We ran r2SCAN+rVV10 with HSE06 band edges on the BaMoO4(001)/FeS2(100) heterojunction and found that its valence offset (film less substrate) is -2.65 eV and its conduction offset (film less substrate) is 0.631 eV.
When holes in Ba2ZnAsN (P21/m) is calculated with HSE06 with spin–orbit coupling, the Seebeck coefficient at 900 K (doping 1e+18 per cm³) is 602 μV/K, the Seebeck coefficient at 900 K (doping 1e+19 per cm³) is 406 μV/K, the Seebeck coefficient at 900 K (doping 1e+20 per cm³) is 209 μV/K and the Seebeck coefficient at 900 K (doping 1e+21 per cm³) is 44 μV/K.
When BaS4Sn3 (Pm) is calculated with r2SCAN and r2SCAN+rVV10 (remark: signs depend on the cell's orientation), the Pockels coefficient (r33) is 10.8 pm/V, the Pockels coefficient (r62) is -5.16 pm/V, the Pockels coefficient (r23) is -4.92 pm/V, the Pockels coefficient (r42) is -2.45 pm/V, the Pockels coefficient (r11) is -2.41 pm/V and the Pockels coefficient (r31) is -2.39 pm/V.
We ran PBEsol with the coupling to phonons on Nb4Si5V2 (Ibam) and found that its Sommerfeld coefficient γ is 26.54 mJ/(mol K²).
When As2Li3Y (P-3m1) (constrained to the Li3YP2 lattice) is calculated with DFT (r2SCAN), the calculated band gap is 0.30 eV.
When BaDyFe2O5 (Pmma) is calculated with r2SCAN+U, the mean electron effective mass is 1.20 m_e.
When Ag3Ba2Sn6 (P-62m) is calculated with DFT (r2SCAN), the states at Fermi level with spin-orbit coupling is 0.38 per eV per atom.
We ran DFT-PBEsol on GeLa2Ru2Si (P4mm) (at a pressure of 4 GPa) (remark: without LO-TO splitting) and found that its highest zone-center phonon frequency is 362 cm-1.
When PtVZr2 (P4/mmm) is calculated with r2SCAN+rVV10, the density of states within about 0.4 eV of the Fermi level is 1.007 states/eV per atom.
We ran DFT (r2SCAN) on Ca2GaGe4Ir3 (P-4m2) and found that its electrons per atom (filled shells, Ir 5d) is 8.2, its band centre from the Fermi level (filled shells, Ir 5d) is -2.93 eV, its electrons per atom (filled shells, Ga 4s) is 1.1, its band centre from the Fermi level (filled shells, Ga 4s) is -7.42 eV, its electrons per atom (filled shells, Ga 4p) is 2.3 and its band centre from the Fermi level (filled shells, Ga 4p) is -4.59 eV.
We ran hybrid DFT (HSE06) on As2Ba2Cd (Cmc21) and found that its calculated band gap is 1.07 eV.
We ran r2SCAN+U on Ge2MgNiO6 (P21/c) and found that its calculated band gap is 3.12 eV.